[r2SCAN+U] NiFeO2(OH)2 (space group Cc): shear modulus = 85 GPa, Young's modulus = 212 GPa
[r2SCAN meta-GGA] tetragonal Hf3Si2 (space group P4/mbm): shear modulus = 105 GPa, Young's modulus = 255 GPa
[r2SCAN+rVV10] orthorhombic ScTeS (space group Cmcm): shear modulus = 26 GPa, Young's modulus = 67 GPa
[r2SCAN meta-GGA] orthorhombic Zr3TiB8 (space group Fmmm): shear modulus = 240 GPa, Young's modulus = 543 GPa
[r2SCAN+rVV10] W2TeSeS2 (space group P3m1): shear modulus = 38.9 GPa, Young's modulus = 94.3 GPa, Poisson ratio = 0.21, density = 8.65 g/cm³, hydrostatic bulk modulus = 40.8 GPa, universal anisotropy index = 4.6
[r2SCAN meta-GGA] orthorhombic Tb2Co3Ge5 (space group Ibam): shear modulus = 37.1 GPa, Young's modulus = 101 GPa, Poisson ratio = 0.36, density = 8.84 g/cm³, hydrostatic bulk modulus = 123 GPa, universal anisotropy index = 10
[r2SCAN meta-GGA] triclinic Zn4NiSe5 (space group P1): shear modulus = 25.4 GPa, Young's modulus = 67.4 GPa, Poisson ratio = 0.32, density = 5.32 g/cm³, hydrostatic bulk modulus = 64.0 GPa, universal anisotropy index = 1.0
[r2SCAN meta-GGA] FeCoP (space group Pnma): shear modulus = 107 GPa, Young's modulus = 270 GPa
[r2SCAN meta-GGA] rhombohedral Y2Ni16Zn (space group R3m): shear modulus = 81 GPa, Young's modulus = 210 GPa
[r2SCAN+rVV10] tetragonal CuMg2GeSe4 (space group I-42m): shear modulus = 7.2 GPa, Young's modulus = 20.8 GPa, Poisson ratio = 0.44, density = 4.20 g/cm³, hydrostatic bulk modulus = 53.8 GPa, universal anisotropy index = 12
[r2SCAN meta-GGA] cubic TaCoGe (space group F-43m): shear modulus = 115 GPa, Young's modulus = 291 GPa, Poisson ratio = 0.26, density = 11.4 g/cm³, hydrostatic bulk modulus = 206 GPa, universal anisotropy index = 0.01
[r2SCAN+U] SrCr2ReO6 (space group R-3): shear modulus = 47 GPa, Young's modulus = 123 GPa
[r2SCAN meta-GGA] EuAuIn (space group Pnma): shear modulus = 20.9 GPa, Young's modulus = 56.6 GPa, Poisson ratio = 0.35, density = 10.2 g/cm³, hydrostatic bulk modulus = 62.6 GPa, universal anisotropy index = 0.83
[r2SCAN meta-GGA] orthorhombic In2CrTeO8 (space group Cmmm): shear modulus = 83.0 GPa, Young's modulus = 217 GPa, Poisson ratio = 0.31, density = 6.34 g/cm³, hydrostatic bulk modulus = 183 GPa, universal anisotropy index = 2.4
[r2SCAN+U] NiFe2O4 (space group Cm): shear modulus = 77 GPa, Young's modulus = 203 GPa; vs measured: NiFe2O4 (Fd-3m): Young's modulus 180 GPa; NiFe2O4 (trevorite, Fd-3m): shear modulus 71.3 GPa (ultrasonic)
[r2SCAN+rVV10] triclinic C22H18N4O4 (space group P-1): shear modulus = 7.4 GPa, Young's modulus = 19.4 GPa, Poisson ratio = 0.32, density = 1.57 g/cm³, hydrostatic bulk modulus = 15.9 GPa, universal anisotropy index = 3.6